| Formula | Functional | Remark | Density d [g/cm^3] |
|---|---|---|---|
| amorphous Fe67Zr20Co13 alloy | r2SCAN | a learned potential made the glass | 7.55 |